Computed values

formula  space group  method  result
Ba$_2$RuPtGa$_6$  R$\bar{3}$m  DFT (r2SCAN)  unscreened free-carrier plasma energy ħω_p 2.53 eV; minimum unscreened plasma energy over polarizations 2.18 eV; lowest bulk plasmon energy 12.02 eV; solar-weighted absorptance of an optically thick sample 47 %; fraction of daylight transmitted by a 10-nm-thick film 26 %; energy width ΔE of the hyperbolic window 0.00 eV
Nb$_2$Te$_6$I  P2$_1$/c  r2SCAN+rVV10  effective mass of electrons in the layer plane 1.2 m0; conduction-band density-of-states effective mass 0.97 m0; CB effective density of states at room temperature 2.4e+19 per cm³; ΔE to next CB 0.00 eV; effective mass (holes) 1.6 m0; hole eff. mass (in-plane) 1.2 m0